DFT results

r²SCAN+rVV10 run on SrAu2SnSe4 [I222, No. 23] finished: C44 = 3.9 GPa, C55 = 16.3 GPa, C66 = 7.6 GPa
r²SCAN+rVV10 run on AlNSBr3 [P21/c] finished: C46 = -0.9 GPa
r²SCAN run on Mg2SeS [P3m1] finished: C11 = 82.0 GPa, C12 = 44.7 GPa, C13 = 38.1 GPa, C33 = 82.1 GPa, C44 = 17.5 GPa, C14 = -0.8 GPa
r²SCAN run on Mo4MnSi3 [I4/mcm, No. 140] finished: C11 = 419 GPa, C12 = 164 GPa, C13 = 127 GPa, C33 = 397 GPa, C44 = 112 GPa, C66 = 139 GPa
r²SCAN run on CaLaCuAu [F-43m, No. 216] finished: C11 = 89.0 GPa, C12 = 45.5 GPa, C44 = 24.5 GPa
r²SCAN run on VW3Mo4 [Pmmm, No. 47] finished: C11 = 503 GPa, C12 = 171 GPa, C13 = 171 GPa, C22 = 450 GPa, C23 = 223 GPa, C33 = 446 GPa
r²SCAN run on LaRhAl4Ge2 [P4/mmm, No. 123] finished: C11 = 171 GPa, C12 = 69.1 GPa, C13 = 63.2 GPa, C33 = 168 GPa, C44 = 62.4 GPa, C66 = 34.1 GPa
r²SCAN run on Zr2Cu2Sn [Cmmm, No. 65] finished: C11 = 205 GPa, C12 = 79.8 GPa, C13 = 104 GPa, C22 = 223 GPa, C23 = 95.1 GPa, C33 = 136 GPa
r²SCAN run on K4MgW3O12 [P-1, No. 2] finished: C24 = 6.4 GPa, C25 = -0.3 GPa, C26 = 8.5 GPa, C34 = 0.3 GPa, C35 = 5.9 GPa, C36 = 3.1 GPa
r²SCAN run on Y3SiN [Cmcm, No. 63] finished: C11 = 143 GPa, C12 = 65.0 GPa, C13 = 69.4 GPa, C22 = 150 GPa, C23 = 59.2 GPa, C33 = 185 GPa
r²SCAN run on La3Mg3PdPt2 [P-62m, No. 189] finished: C11 = 94.1 GPa, C12 = 50.8 GPa, C13 = 62.5 GPa, C33 = 107 GPa, C44 = 32.2 GPa
r²SCAN run on Hf2Se [P63/mmc, No. 194] finished: C11 = 187 GPa, C12 = 80.5 GPa, C13 = 82.2 GPa, C33 = 272 GPa, C44 = 97.3 GPa
r²SCAN+rVV10 run on La4BiAs2Te [P2/m, No. 10] finished: C44 = 53.3 GPa, C55 = 53.5 GPa, C66 = 38.6 GPa, C15 = -21.0 GPa, C25 = 20.6 GPa, C35 = -0.4 GPa
r²SCAN run on Co6IrPt [P-6m2, No. 187] finished: C11 = 359 GPa, C12 = 210 GPa, C13 = 148 GPa, C33 = 429 GPa, C44 = 89.1 GPa
r²SCAN+rVV10 run on C8H16Cl2S2Se [C2/c, No. 15] finished: C11 = 24.2 GPa, C12 = 4.6 GPa, C13 = 8.3 GPa, C22 = 30.5 GPa, C23 = 8.9 GPa, C33 = 26.3 GPa
r²SCAN run on Mg2ZnGa [P4/mmm, No. 123] finished: C11 = 58.5 GPa, C12 = 56.4 GPa, C13 = 49.5 GPa, C33 = 69.7 GPa, C44 = 35.7 GPa, C66 = 34.5 GPa